{"compound": "Ca3Cu6Ga5", "space_group": "No. 71", "method": "r2SCAN meta-GGA", "average Bader volume of Ca [Å³]": 13.2, "average Bader volume of Cu [Å³]": 16.2, "average Bader volume of Ga [Å³]": 19.9}
{"compound": "In2AsSb", "space_group": "Pmc21", "method": "PET-OMat-S (machine-learned potential)", "bulk modulus K [GPa]": 43}
{"compound": "WSeS", "space_group": "No. 8", "method": "r2SCAN+rVV10", "aa component of the lattice thermal conductivity tensor at room temperature (BTE with r2SCAN force constants) [W/m-K]": 3.08, "BTE-calculated b-direction phonon thermal conductivity κph at room temperature in r2SCAN [W/m-K]": 81.04, "lattice thermal conductivity κL in the c direction at room temperature from the phonon BTE with the r2SCAN functional [W/m-K]": 65.25, "mean free path above which phonons carry half of the heat at room temperature (Boltzmann transport, r²SCAN) [nm]": 197.6, "directionally averaged lattice thermal conductivity κl at room temperature for a monoisotopic composition (Peierls–Boltzmann equation, r2SCAN) [W/m-K]": 52.96, "four-phonon scattering fraction for heat-carrying modes at room temperature from the Boltzmann transport equation with r2SCAN [%]": 2.6}
{"compound": "C6H8Be2F6N4", "space_group": "No. 15", "method": "r2SCAN+rVV10", "formation energy relative to the convex hull [meV/atom]": 178, "cohesive energy Ec [eV per atom]": 4.84, "density [g cm⁻³]": 1.96}